First-principles data

formula & space group & system & functional & remark & result \\
\hline
Y$_2$CoMnO$_6$ & P2$_1$/c & - & r2SCAN+U & - & single-crystal elastic constant C44 114 GPa; single-crystal elastic constant C55 82.8 GPa; single-crystal elastic constant C66 82.7 GPa; single-crystal elastic constant C15 0.5 GPa; single-crystal elastic constant C25 -6.6 GPa; single-crystal elastic constant C35 10.9 GPa \\
MoAl & Fd$\bar{3}$m & (110) facet, 6.5 Å film & LDA & - & vacuum work function 4.86 eV \\
EuSbO$_2$Br & Cmcm & - & r2SCAN & - & net spin moment 1.40 μB/atom \\
erbium iron borate & R32 & - & r2SCAN+U & - & largest sphere-integrated spin magnetic moment (4f moments omitted) 4.04 μB \\
HoPSe$_4$ & P$\bar{1}$ & - & r2SCAN+rVV10 & - & V$_{zz}$(P) -1.55 ×10²¹ V/m²; asymmetry parameter of the electric field gradient at P 0.42 \\
Ta3Zn2N & P4132 & (310) surface & r2SCAN & - & vacuum work function 4.22 eV \\
Sr$_2$LaGaO$_5$ & Fmmm & holes & HSE06 + SOC & - & maximum PF/τ at room temperature 13 ×10¹⁰ W/(m K² s); maximum PF/τ at 600 K 37 ×10¹⁰ W/(m K² s); maximum PF/τ at 900 K 54 ×10¹⁰ W/(m K² s) \\
La8Mg & I4/mmm & - & r2SCAN & - & hyperbolic window width 0.00 eV; average interband dielectric loss factor ε″ over the 800–2500 nm band 65 \\
KLiAg$_2$I$_4$ & I222 & - & r2SCAN+rVV10 shifted to the HSE06 gap & - & calculated E$_{onset}$ − E$_g$ 1.13 eV; direct absorption onset at α = 10 μm⁻¹ 3.91 eV; linear absorption coefficient (direct transitions, 589 nm) 0.00 per μm; maximum theoretical PV efficiency for a 0.5-micrometer-thick absorber (direct absorption only) 0.9 % \\
CsLiCdTe$_2$ & I$\bar{4}$m2 & (100) facet, 9.2 Å film & HSE06 & - & valence band maximum below the vacuum level 5.34 eV \\
YZr$_4$O$_9$ & P1 & - & r2SCAN+D3(BJ) & - & DOS within ~0.4 eV of E$_F$ 0.301 states/eV per atom \\
brownmillerite Ca$_2$MnGaO$_5$ & Pnma & - & r2SCAN+U & - & ⟨V$_{Bader}$⟩(Ca) 11.6 Å^3; ⟨V$_{Bader}$⟩(Mn) 7.7 Å^3; ⟨V$_{Bader}$⟩(Ga) 9.2 Å^3; ⟨V$_{Bader}$⟩(O) 14.1 Å^3 \\
SrCaIr$_2$ & Amm2 & - & r2SCAN & - & ratio of absorption cross-section to particle volume for a small sphere suspended in water at wavelengths of 400 to 700 nm 13 μm²/μm³; ratio of absorption cross-section to particle volume for a small sphere suspended in water at wavelengths of 700 to 1350 nm 9.2 μm²/μm³ \\
SrCuAlSi$_2$ & I$\bar{4}$m2 & - & r2SCAN & - & lightness (L*) 75; a* value -2; b* coordinate in CIELAB colour space -5; CIELAB chroma 5 \\
a-Ge$_{18}$Si$_7$Se$_{75}$ (at.%) & - & - & r2SCAN+D3 & a learned potential made the glass & ΔE$_{form}$ -0.182 eV atom⁻¹ \\
Ir$_2$GaBiS$_6$ & #11 & antisite bismuth on the iridium sublattice, at (0.46, 0.25, 0.35) on a 2e lattice site & HSE06 & further charges may be stable & (2+/+) double donor level above the valence band 0.24 eV; (2+/+) double donor level below the conduction band 1.40 eV; (+/0) donor level above the valence band 0.53 eV; (+/0) donor level below the conduction band 1.12 eV \\